{"compound": "Ti8Al3", "space_group": "C2/m", "system": "Zn substituting for Al (next to 12 Ti), 1 in 9", "method": "BEEF-vdW", "remark": "doubtful: it includes the strain energy of another functional's geometry", "energy of substitution [eV]": 0.6}
{"compound": "triclinic NbSe2Cl2", "space_group": "P-1", "method": "r²SCAN with spin–orbit coupling", "remark": "The undoped crystal's own electrons and holes change the coefficient by 10 μV/K or more up to 10¹⁸ per cm³ at 900 K, and the second set's often at heavier doping and lower temperature too. Those values hang on the gap, and on giving electrons and holes the same relaxation time. r2SCAN usually makes a gap too narrow. HSE06 gives these bands a gap of 1.87 eV", "intrinsic carrier concentration at 600 K [cm^-3]": 6.7e+15, "intrinsic carrier concentration at 900 K [cm^-3]": 5.3e+17}
{"compound": "orthorhombic CaGa2Se2Te2", "space_group": "Cccm", "method": "HSE06 hybrid DFT", "theoretical smallest direct gap [eV]": 1.899, "harmonic mean of the directional hole effective masses [m_0]": 0.520}
{"compound": "RbAtCl4", "space_group": "I4/mcm", "method": "r²SCAN+rVV10 shifted to the HSE06 gap", "threshold energy for direct absorption of 1 per micrometer [eV]": 3.57, "theoretical absorption onset relative to the band gap [eV]": 0.22, "threshold energy for direct absorption of 10 per micrometer [eV]": 4.47, "linear absorption coefficient (direct transitions, 589 nm) [per μm]": 0.00, "ideal PCE at 0.5 μm absorber thickness (direct transitions only) [%]": 0.7}
{"compound": "triclinic CsPb2InCl8", "space_group": "P-1", "method": "r²SCAN+rVV10", "EFG tensor eigenvalue Vzz for Cs [×10²¹ V/m²]": -4.36, "quadrupole asymmetry parameter for cesium": 0.84, "size of the Cs NMR quadrupolar coupling CQ [MHz]": 0.361, "highest-frequency Cs NQR line [MHz]": 0.072, "EFG tensor eigenvalue Vzz for Pb [×10²¹ V/m²]": -16.8, "quadrupole asymmetry parameter for lead": 0.65}
{"compound": "Ca4Sb2O(001) [I4/mmm]/TlF3(010) [Pnma] stack", "method": "r²SCAN+rVV10", "work of separation per unit area [J/m²]": 3.53, "minimum interfacial distance [angstrom]": 2.08}
{"compound": "orthorhombic magnesium hafnate (MgHfO3)", "space_group": "Cmcm", "method": "r2SCAN meta-GGA", "mass density [g/cc]": 7.09}
{"compound": "rutile GeO2", "space_group": "P42/mnm", "system": "F on O's site next to a vacancy of Ge", "method": "HSE06 hybrid DFT", "remark": "F_O–v_Ge(+2) can rearrange into a lower defect; the host may rearrange around F_O–v_Ge(+2); a lower state of F_O–v_Ge(+2) may be missing; F_O–v_Ge(+1) can rearrange into a lower defect; the host may rearrange around F_O–v_Ge(+1); F_O–v_Ge can rearrange into a lower defect", "transition level ε(+/2+) measured from the VBM [eV]": 0.52, "transition level ε(+/2+) measured down from the CBM [eV]": 3.22}
{"compound": "orthorhombic Co3IrPt4", "space_group": "Pmma", "method": "r2SCAN meta-GGA", "Co–Pt nearest-neighbor distance [angstrom]": 2.64, "minimum Pt–Pt interatomic distance [angstrom]": 2.65, "Co–Ir nearest-neighbor distance [angstrom]": 2.67}
{"compound": "triclinic TaWMo4P6", "space_group": "P1", "system": "neutral Va_Mo (site 2 of 4), 36-atom cell, from the pure elements", "method": "HSE06 hybrid DFT", "remark": "doubtful: it includes the strain energy of another functional's geometry", "energy of formation [eV]": 2.2}
{"compound": "monoclinic Sc2CuAl3", "space_group": "Cm", "method": "rVV10", "remark": "doubtful: it includes the strain energy of another functional's geometry", "ΔEf [eV per atom]": -0.4}
{"compound": "orthorhombic Mg2SnGeN4", "space_group": "Pmn21", "system": "at 300 K", "method": "r2SCAN meta-GGA", "κ_lat [W m-1 K-1]": 52, "isotopically pure lattice thermal conductivity [W m-1 K-1]": 57, "lattice thermal conductivity at a grain size of 100 nm [W m-1 K-1]": 16, "lattice thermal diffusivity [mm²/s]": 23, "isochoric heat capacity per unit volume [MJ/(m³ K)]": 2.30, "mode-heat-capacity-weighted average anharmonic linewidth as a percentage of frequency": 0.39}
{"compound": "cubic GaAl3N4", "space_group": "P-43m", "system": "H_i", "method": "r²SCAN with HSE06 band edges", "transition level ε(-/+) measured from the VBM [eV]": 3.07, "transition level ε(-/+) measured down from the CBM [eV]": 1.56}
{"compound": "LaRhCuGaSn", "space_group": "P4/nmm", "method": "r2SCAN meta-GGA", "CIELAB lightness": 76, "a* coordinate in CIELAB color space": 6, "yellowness (b*)": 6, "metric chroma C*ab": 8}
{"compound": "orthorhombic Y3Ag4Ge4", "space_group": "Immm", "method": "r2SCAN meta-GGA", "phonon cutoff energy [meV]": 28}
{"compound": "orthorhombic Mg2(SeO3)F2", "space_group": "Pnma", "system": "Sc_Mg, in the growth that favours it most", "method": "r²SCAN with HSE06 band edges", "remark": "further charges may be stable", "E_form at the VBM (q = +1) [eV]": -2.06, "E_form at the VBM (q = 0) [eV]": 2.25, "E_form at the VBM (q = -1) [eV]": 6.54}
{"compound": "triclinic C6H6AlIO2", "space_group": "P-1", "method": "rVV10", "cell volume per atom [Å3/atom]": 12}
{"compound": "orthorhombic Ba2MgP2", "space_group": "Cmc21", "system": "neutral Va_P, site 4a at 0 0.45 0.81, P-rich", "method": "r²SCAN+rVV10", "formation energy before relaxation [eV]": 3.92}
{"compound": "rhombohedral CdGa4As4S", "space_group": "R3m", "system": "Mg_Ga, site 3a at 0 0 0.6, in the growth that favours it most", "method": "r²SCAN with HSE06 band edges", "defect formation energy with EF halfway between the VBM and CBM [eV]": 0.71}
{"compound": "orthorhombic bismuth zinc oxyborate (Bi2ZnB2O7)", "space_group": "Pba2", "method": "r²SCAN shifted to the HSE06 gap", "RI at 589 nm (along a)": 2.11, "refractive index at 589 nm for light polarized along b": 2.06, "n (E ∥ c, λ = 589 nm)": 2.10}
{"compound": "monoclinic Na3Ce2NpSe6", "space_group": "C2/m", "method": "r²SCAN+rVV10", "n-type DOS effective mass [m_0]": 1.1, "NC (300 K) [cm^-3]": 2.9e+19, "separation between the lowest conduction band and the next one of the same spin [eV]": 0.08, "absolute energy difference between the majority- and minority-spin conduction band edges [eV]": 0.32, "valence band DOS mass [m_0]": 17, "NV (300 K) [cm^-3]": 1.8e+21}
{"compound": "rhombohedral V2Ru3As2", "space_group": "R3m", "method": "r2SCAN meta-GGA", "logarithmic volume derivative of the magnetic moment": 0.75, "bulk modulus −V(∂P/∂V) [GPa]": 205}
{"compound": "triclinic Ge8Se7S", "space_group": "P-1", "system": "Se_i, in the growth that favours it most", "method": "r²SCAN+rVV10 with HSE06 band edges", "remark": "further charges may be stable", "E_form at the VBM (q = -2) [eV]": 3.75}
{"compound": "tetragonal WCo3Ni4", "space_group": "I4/mmm", "system": "neutral Va_W, 32-atom cell", "method": "r2SCAN meta-GGA", "density of states N(E) averaged over approximately EF ± 0.4 eV [states/eV per atom]": 0.829, "DOS spin polarization near EF [%]": -46.74, "total spin magnetic moment of the cell [Bohr magnetons]": 28.35, "highest spin magnetic moment among all atomic sites [Bohr magnetons]": 2.086}
{"compound": "orthorhombic ScAlN2", "space_group": "Pmc21", "system": "inner-shell 2p electrons of Sc atoms, reference: scandium, in space group 194", "method": "r2SCAN meta-GGA", "binding energy relative to the valence band maximum [eV]": 397.93, "core-level binding energy shift [eV]": -0.37, "initial-state core-level shift [eV]": -2.42, "screening contribution to the core-level shift [eV]": 2.06}
{"compound": "trigonal Ca6N3H2I", "space_group": "P-3m1", "method": "r²SCAN shifted to the HSE06 gap", "threshold energy for direct absorption of 1 per micrometer [eV]": 3.29, "theoretical absorption onset relative to the band gap [eV]": 0.49, "threshold energy for direct absorption of 10 per micrometer [eV]": 3.61, "linear absorption coefficient (direct transitions, 589 nm) [per μm]": 0.00, "ideal PCE at 0.5 μm absorber thickness (direct transitions only) [%]": 2.0}
{"compound": "CsAg2HfF8", "space_group": "C2/m", "method": "r2SCAN meta-GGA", "Ag-projected spin moment magnitude from a calculation with spin-orbit coupling [Bohr magnetons]": 0.29, "total spin magnetic moment with spin-orbit coupling [μB per formula unit]": 0.98}
{"compound": "tetragonal La2MnIr4As3", "space_group": "P-4m2", "method": "r2SCAN meta-GGA", "Mn-projected spin moment magnitude from a calculation with spin-orbit coupling [Bohr magnetons]": 3.50}
{"compound": "hexagonal K5V3Cl12", "space_group": "P-62m", "method": "HSE06 hybrid DFT", "highest V on-site moment magnitude within atom-centered spheres [Bohr magnetons]": 2.27}
{"compound": "rhombohedral CrMoF6", "space_group": "R-3", "method": "r²SCAN+U", "ΔEf [eV per atom]": -2.9}
{"compound": "triclinic CaBi7Ti6O24", "space_group": "P1", "method": "r²SCAN shifted to the HSE06 gap", "theoretical absorption onset relative to the band gap [eV]": 0.69, "threshold energy for direct absorption of 10 per micrometer [eV]": 4.19, "linear absorption coefficient (direct transitions, 589 nm) [per μm]": 3.0, "ideal PCE at 0.5 μm absorber thickness (direct transitions only) [%]": 13.9}
{"compound": "Bi3O4F", "space_group": "C2/c", "method": "r²SCAN shifted to the HSE06 gap", "threshold energy for direct absorption of 1 per micrometer [eV]": 3.63, "theoretical absorption onset relative to the band gap [eV]": 0.06, "threshold energy for direct absorption of 10 per micrometer [eV]": 4.34, "linear absorption coefficient (direct transitions, 589 nm) [per μm]": 0.00, "ideal PCE at 0.5 μm absorber thickness (direct transitions only) [%]": 0.8}